DFT results

r²SCAN+rVV10 run on Y(OH)F2·H2O (No. 62) finished: unit cell volume (32 atoms) = 283.5 Å³
r²SCAN run on intermetallic CsNa4AuSn4 (No. 82) finished: unit cell volume (Z = 2) = 678.0 Å³, volume per atom = 33.90 Å³
HSE06 run on La3YS6 (lanthanum yttrium sulfide) (No. 156) finished: unit cell volume = 258.5 Å³, number of atoms in the cell = 10
PBEsol run on intermetallic Mn3Rh (No. 221) finished: unit cell volume (4 atoms) = 44.81 Å³, volume per atom = 11.20 Å³
r²SCAN run on Ge3MoN3 (No. 2) finished: unit cell volume = 771.1 Å³, number of formula units Z = 8, volume per atom = 13.77 Å³
PBEsol run on TiGeSi (No. 22) finished: unit cell volume = 351.5 Å³, number of atoms in the cell = 24, volume per atom = 14.64 Å³
HISS run on intermetallic HfZr2Pd (No. 123) finished: unit cell volume (4 atoms) = 82.54 Å³
PBE+D3(BJ) run on alpha-tin(II) oxide (No. 129) finished: unit cell volume (4 atoms) = 70.05 Å³
r²SCAN run on intermetallic Ca2AgAu4Zn3 (No. 115) finished: unit cell volume (Z = 1) = 202.6 Å³, volume per atom = 20.26 Å³
vdW-DF2 run on Ba2GaSi (barium gallium silicide) (No. 38) finished: unit cell volume = 291.4 Å³, number of formula units Z = 2, volume per atom = 36.43 Å³
PBEsol run on Nb (columbium) (No. 229) finished: unit cell volume = 34.91 Å³, number of atoms in the cell = 2
rev-vdW-DF2 run on 1T''-VTe2 (C2/m) finished: unit cell volume (Z = 6) = 435.5 Å³
LDA run on GaAl3Sb4 (gallium aluminum antimonide) (No. 115) finished: unit cell volume = 225.7 Å³, number of formula units Z = 1, volume per atom = 28.22 Å³
PBEsol run on FeTeS (No. 31) finished: unit cell volume (Z = 2) = 99.55 Å³, volume per atom = 16.59 Å³
r²SCAN+rVV10 run on Nb2Te9 (niobium telluride) (No. 2) finished: unit cell volume (22 atoms) = 723.1 Å³
r²SCAN run on UGe3 (Pm-3m) finished: unit cell volume = 73.12 Å³, number of formula units Z = 1